Simulation summary

Ni2CuZn3 in P4/mmm by r2SCAN → ħω_p 6.51 eV, rms band velocity at the Fermi level 7.54 ×10⁵ m/s, ρλ 9.43 ×10⁻¹⁶ Ω m², min. plasma freq. 5.99 eV, maximum plasma frequency 7.44 eV, resistivity–mean free path product along the best axis 8.31 ×10⁻¹⁶ Ω m²
wurtzite ZnSe in P63mc, #186, Al_Zn, optimal growth conditions for forming the defect by r2SCAN with HSE06 band edges → ΔHf (EF = E_VBM + Eg/2) -0.25 eV
Ir2VGa in I4/mmm by r2SCAN + SOC → magnetic anisotropy energy density 0.98 MJ/m³, magnetic anisotropy energy (MAE) 0.68 meV per magnetic atom, magnetization due to electron spin 0.11 T
CoCr3Cl12 in R-3, #148 by r2SCAN+U+rVV10 → energy cost of exfoliation per unit area (ΔE_exf) 13.1 meV Å⁻²
Cs6Fe3Br14 in P1, #1 by r2SCAN+U+rVV10 → VBM offset between the two spin channels 0.79 eV, opposite-spin conduction band edge above the CBM 0.65 eV
Os(0001) (P63/mmc)/MoO2(101) (P42/mnm) by r2SCAN+rVV10 → interface separation energy 3.55 J m-2, d_min (film–substrate) 2.02 Å
Tl2HfBr4Cl2 in C2/m, #12 by r2SCAN+rVV10 → density-of-states mass of conduction electrons 1.9 m0, CB effective density of states at room temperature 6.3e+19 cm⁻³, energy difference between the first and second conduction bands 0.21 eV, mh* 1.2 m0, m*_DOS,h 2.1 m0, 300 K effective density of valence-band states NV 7.7e+19 cm⁻³
Cu2ZnSiSe4 in I-42m, #121 by r2SCAN → elastic constant C11 98.9 GPa, elastic constant C12 59.0 GPa, elastic constant C13 58.9 GPa, elastic constant C33 97.7 GPa, elastic constant C44 43.0 GPa, elastic constant C66 42.3 GPa
Sn(100)/zircon-structured ZrSiO4(101) stack by r2SCAN+rVV10 with HSE06 band edges → n-type barrier height 2.52 eV
GdUIr2 in P21/m, 193Ir Mössbauer spectrum by r2SCAN → mean IS (vs. metallic Ir) 2.64 mm/s
ordered Hg0.5Zn0.5Se in Pna21, #33, V_Zn by r2SCAN+rVV10 with HSE06 band edges → charge-state transition level (+2/0) referenced to the VBM 0.17 eV, charge-state transition level (+2/0) under the CBM 0.90 eV, charge-state transition level (0/-1) referenced to the VBM 0.45 eV, charge-state transition level (0/-1) under the CBM 0.62 eV, charge-state transition level (-1/-2) referenced to the VBM 0.47 eV, charge-state transition level (-1/-2) under the CBM 0.60 eV
Ag2Au2Zn7 in Imm2, #44 by r2SCAN → bare Drude plasma energy 6.76 eV, unscreened plasma energy (minimum over polarisation directions) 6.17 eV, lowest plasmon energy 10.75 eV, plasmonic figure of merit −ε′/ε″ at 633 nm 0.53, solar absorptivity of the opaque material 26 %, luminous transmittance of a 10 nm thick film 17 %